{"compound": "Pd5ZnSe", "space_group": "P4/mmm, No. 123", "method": "G0W0 from r2SCAN", "G0W0 electron lifetime at 2 eV [fs]": 9.7, "electron IMFP at 2 eV (G0W0) [nm]": 8.1, "electron IMFP at 5 eV (G0W0) [nm]": 2.12, "τh at 2 eV (G₀W₀) [fs]": 4.3, "G0W0 hole inelastic mean free path at 2 eV [nm]": 0.9}
{"compound": "Hf4CN", "space_group": "P-3m1, No. 164", "system": "start: r²SCAN", "method": "G0W0 from r2SCAN", "G0W0 electron lifetime at 2 eV [fs]": 4.9, "electron IMFP at 2 eV (G0W0) [nm]": 2.9, "τh at 2 eV (G₀W₀) [fs]": 2.3, "G0W0 hole inelastic mean free path at 2 eV [nm]": 0.6, "electron IMFP at 5 eV (G0W0) [nm]": 0.8}
{"compound": "AgGa3", "space_group": "R-3m, No. 166", "method": "G0W0 from r2SCAN", "G0W0 electron lifetime at 2 eV [fs]": 13.3, "electron IMFP at 2 eV (G0W0) [nm]": 16.6, "electron IMFP at 5 eV (G0W0) [nm]": 4.0, "τh at 2 eV (G₀W₀) [fs]": 12.4, "G0W0 hole inelastic mean free path at 2 eV [nm]": 13.3}
{"compound": "Sc2NS", "space_group": "Fd-3m", "method": "G0W0 from r2SCAN", "G0W0 electron lifetime at 2 eV [fs]": 4.2, "electron IMFP at 2 eV (G0W0) [nm]": 0.8, "electron IMFP at 5 eV (G0W0) [nm]": 0.4}